Within SOGGA11-X, Ba<sub>2</sub>GeO<sub>4</sub> [I4/mmm] (with the lattice vectors of Ba<sub>2</sub>SnO<sub>4</sub>) is found to have a calculated E<sub>g</sub> of 5.6 eV.
Ti<sub>2</sub>Pr<sub>2</sub>O<sub>5</sub>S<sub>2</sub> [I4/mmm] was studied in r2SCAN shifted to the HSE06 gap (remark: 4f levels left out), where its calculated absorption threshold measured from the band-gap energy equals 0.77 eV, its photon energy at which the direct absorption coefficient reaches 10 μm⁻¹ equals 3.77 eV, its α at 589 nm (direct transitions only) equals 0.0069 per μm and its photovoltaic efficiency limit of a 0.5 μm film from direct optical transitions equals 5.1 %.
Within DFT (LDA), In<sub>3</sub>AgAu<sub>3</sub>Sb<sub>2</sub> [I-4m2] ((110)-plane biaxial strain: -2%) is found to have a density of electronic states g(E) within roughly 0.2 eV on either side of the Fermi level of 0.285 states/eV per atom.
Cs<sub>3</sub>FrBr<sub>4</sub> [Cmmm] ((010)-plane biaxial strain: -1.5%) was studied in DD-RSH-CAM, where its calculated minimum vertical band gap equals 7.455 eV.
Within DFT (r2SCAN), Sr<sub>6</sub>Te<sub>3</sub>S<sub>2</sub>Se [C2] is found to have a hole eff. mass (directional harmonic avg.) of 0.477 m_0, a Γ-point frequency of the computational cell's topmost phonon branch of 206.8 cm⁻¹ and an energy relative to the composition-weighted average of Sr<sub>6</sub>S<sub>5</sub>Se and Sr<sub>6</sub>Te<sub>5</sub>Se in their C2/m forms of 38.35 meV per atom.
Within DFT (r2SCAN), monoclinic MgBa<sub>2</sub>Si<sub>2</sub>O<sub>7</sub> is found to have a one-dimensional r.m.s. amplitude of vibration of barium atoms at 298 K of 0.087 Å, a one-dimensional r.m.s. amplitude of vibration of magnesium atoms at 298 K of 0.082 Å, a one-dimensional r.m.s. amplitude of vibration of silicon atoms at 298 K of 0.074 Å and a one-dimensional r.m.s. amplitude of vibration of oxygen atoms at 298 K of 0.097 Å.
AgMoS<sub>2</sub>O<sub>8</sub> [C2/m] was studied in r2SCAN+U, where its bulk modulus (K) equals 31.1 GPa.
TaTiBa<sub>2</sub>O<sub>6</sub> [Fm-3m] was studied in PBEsol+DMFT, where its maximum PM-phase persistent d-shell moment equals 0.382 μ_B and its instantaneous d-shell moment (maximum over sites) equals 1.308 μ_B.
Within r2SCAN+rVV10, SnBi<sub>4</sub>Te<sub>7</sub> [P-3m1] is found to have a conduction-band density-of-states effective mass of 0.27 m_0, a 300 K effective density of conduction-band states N<sub>C</sub> of 3.5e+18 cm⁻³, an E<sub>CB2</sub> − E<sub>CB1</sub> of 0.11 eV, a hole effective mass of 0.33 m_0, a m<sub>h</sub>* (DOS) of 0.50 m_0 and a hole effective density of states (Nv) at 300 K of 9e+18 cm⁻³.
the ordered GeSe<sub>0.25</sub>Te<sub>0.75</sub> (110) surface [P2/c] (slab thickness = 10.4 Å) was studied in DFT (r2SCAN) (remark: doubtful: the cells may differ in a second way, such as a distortion that only some of them made, so their differences needn't come from the stated change), where its surface formation energy equals 0.2 J/m^2.
RhBa<sub>2</sub>As [P2<sub>1</sub>/m] was studied in hybrid DFT (HSE06), where its calculated smallest direct gap equals 0.27 eV, its calculated band gap in the presence of spin-orbit coupling equals 0.11 eV and its calculated smallest direct gap including spin–orbit coupling (SOC) equals 0.28 eV.
Within DFT (r2SCAN), Ir<sub>2</sub>CoScB [P4/mmm] is found to have a calculated E<sub>g</sub> of 0.0 eV.
Li3Zn(CO3)(PO4) [P21] was studied in DFT (r2SCAN), where its 3d-projected electron count per Zn site in the occupied bands equals 10, its occupied Zn 3d band centre relative to the VBM equals -4.13 eV, its 2p-projected electron count per C site in the occupied bands equals 1.4, its occupied C 2p band centre relative to the VBM equals -6.27 eV, its 3p-projected electron count per P site in the occupied bands equals 1.1 and its occupied P 3p band centre relative to the VBM equals -5.28 eV.
YAsS [Pnma] was studied in r2SCAN+SOC (remark: The undoped crystal's own electrons and holes change the coefficient by 10 μV/K or more up to 10¹⁹ per cm³ at 300 K, up to 10¹⁹ at 600 K and up to 10²⁰ at 900 K, and the second set's often at heavier doping and lower temperature too. Those values, of which some even have their sign reversed, hang on the gap, and on giving electrons and holes the same relaxation time. r2SCAN usually makes a gap too narrow), where its n<sub>i</sub>(300 K) equals 3.5e+18 cm⁻³, its n<sub>i</sub>(600 K) equals 1.5e+19 cm⁻³ and its n<sub>i</sub>(900 K) equals 3.2e+19 cm⁻³.
Within r2SCAN+U+rVV10, MnH2Cl2 [C2/m] is found to have a ΔE<sub>hull</sub> of 8 meV per atom and a ρ<sub>calc</sub> of 2.21 g cm⁻³.
Within DFT (r2SCAN), PdMg<sub>3</sub> [Pmmn] is found to have an imaginary dielectric function ε<sub>2</sub> (interband only) at 0.5 eV of 78, an imaginary dielectric function ε<sub>2</sub> (interband only) at 0.75 eV of 68, an imaginary dielectric function ε<sub>2</sub> (interband only) at 1 eV of 32, an imaginary dielectric function ε<sub>2</sub> (interband only) at 1.25 eV of 17, an imaginary dielectric function ε<sub>2</sub> (interband only) at 1.5 eV of 12 and an imaginary dielectric function ε<sub>2</sub> (interband only) at 2 eV of 14.
melt-quenched amorphous As<sub>46</sub>Se<sub>54</sub> was studied in r2SCAN+rVV10 (remark: a learned potential made the glass), where its average As Born effective charge Z* equals 1.40 e and its average Se Born effective charge Z* equals -1.20 e.
Within r2SCAN+U, Cr<sub>2</sub>Cu<sub>5</sub>O<sub>10</sub> [P-1] is found to have a max. atomic-sphere spin moment m<sub>s</sub> of 0.67 μ_B.
Sn<sub>2</sub>PbSrO<sub>6</sub> [I-42m] (biaxially strained by +3% in the (100) plane, cell otherwise fixed) was studied in r2SCANh, where its strong-absorption onset (α = 10 μm⁻¹) equals 4.053 eV, its reflectance R at λ = 589 nm equals 13.83 %, its refractive index at 589 nm equals 2.184, its absorption index k at 589 nm equals 0.000, its refractive index at 193 nm equals 2.300 and its absorption index k at 193 nm equals 1.077.
4H-RuBaO<sub>3</sub> (calculated at 600 K) was studied in DFT (r2SCAN), where its lattice thermal conductivity equals 1.7 W/m-K, its lattice thermal conductivity κ<sub>l</sub> in the absence of isotopic disorder equals 1.7 W/m-K, its phonon thermal conductivity κ<sub>ph</sub> in grains of size 100 nm equals 1.5 W/m-K, its phononic thermal diffusivity equals 0.59 mm²/s, its isochoric heat capacity Cv equals 2.88 MJ/(m³ K) and its heat-capacity-weighted relative anharmonic linewidth (% of phonon frequency) equals 5.0.
AgIr<sub>3</sub>La<sub>2</sub>Sb<sub>4</sub> [P-4m2] was studied in DFT (r2SCAN), where its imaginary dielectric function ε<sub>2</sub> (interband only) at 0.5 eV equals 48, its imaginary dielectric function ε<sub>2</sub> (interband only) at 0.75 eV equals 27, its imaginary dielectric function ε<sub>2</sub> (interband only) at 1 eV equals 23, its imaginary dielectric function ε<sub>2</sub> (interband only) at 1.25 eV equals 19, its imaginary dielectric function ε<sub>2</sub> (interband only) at 1.5 eV equals 14 and its imaginary dielectric function ε<sub>2</sub> (interband only) at 2 eV equals 11.
melt-quenched amorphous 58.7ZnO-20.7HfO<sub>2</sub>-8.7In<sub>2</sub>O<sub>3</sub>-12GeO<sub>2</sub> (mol%) was studied in DFT (r2SCAN) (remark: a learned potential made the glass), where its static relative permittivity equals 15.266.
Within DFT-PBEsol, PuGe<sub>3</sub> [Pm-3m] (remark: not the ground state) is found to have an average volume per atom of 18 A^3/atom.
ZnPtTi [Cmcm] (with the lattice vectors of HfPtZn) was studied in rMS-RPBEl, where its density of electronic states g(E) within roughly 0.2 eV on either side of the Fermi level equals 0.609 states/eV per atom.